Tl3Mn2GeCl9 [P-3m1] by r2SCAN+U+rVV10 → DOS-weighted average of E − E_VBM over occupied Ge 4s states -5.76 eV, electron occupation of the 4p subshell per germanium atom 1.5, electron occupation of the 3p subshell per chlorine atom 5.5, DOS-weighted average of E − E_VBM over occupied Cl 3p states -2.89 eV
monoclinic HfS3 [P21/m, #11] by r2SCAN+rVV10 → convex hull distance ΔE_hull 0.0 meV per atom, energy of cohesion 5.37 eV/atom, density 5.58 g/cc, formation enthalpy with spin-orbit coupling -1.389 eV/atom; vs measured: density 5.7 g/cm³
amorphous In36Al27Si23Sn14 oxide by r2SCAN+rVV10 (remark: a learned potential made the glass) → density 4.731 g/cc, Young's modulus E 96.815 GPa, mean coordination of the cations 4.907, average distance between bonded atoms 1.947 angstrom, formation energy -2.409 eV/atom
orthorhombic CaLaPd10 [Pmmm, #47] by r²SCAN → 450 nm reflectance 54 %, 550 nm reflectance 60 %, 633 nm reflectance 62 %, 650 nm reflectance 61 %
tetragonal CuPd2Sn [I4/mmm, #139], -4.5% biaxial strain in the (010) plane by r²SCAN → strain component in the direction normal to (010) 8.334 %
orthorhombic Cu2TiZn2 [Immm, #71] by r²SCAN → electric field gradient Vzz at Ti -5.78 ×10²¹ V/m², EFG asymmetry (Ti) 0.30, magnitude of the Ti quadrupole coupling constant 34.5 MHz, highest zero-field quadrupole resonance frequency of the Ti nuclei 7.33 MHz, electric field gradient Vzz at Cu 0.91 ×10²¹ V/m², EFG asymmetry (Cu) 0.26
rhombohedral Fr4P2Zn [R-3m, #166], neutral vacancy on the Zn sublattice, 28-atom cell by HSE (remark: doubtful) → calculated widest DOS gap near the Fermi level EF 0.786 eV, calculated ε(lowest unoccupied) − ε(highest occupied) 0.786 eV
orthorhombic GeS(100)/orthorhombic TaVO5(100) heterojunction by r2SCAN+rVV10 with HSE06 band edges → VBM of the film relative to the substrate 3.08 eV, CBM of the film relative to the substrate 1.27 eV